Calculated properties

a learned potential, on a structure that the potential relaxed and DFT didn't run on YCO3 (space group C2/m) finished: equilibrium volume V_0 from ML force field relaxation only (no DFT relaxation) = 11.60 Å^3/atom, energy of formation ΔE_f from a machine-learned interatomic potential at the geometry optimized with that potential rather than DFT = -2.703 eV atom⁻¹, MLIP energy above competing phases (MLIP-relaxed structure, no DFT relaxation) = 104 meV atom⁻¹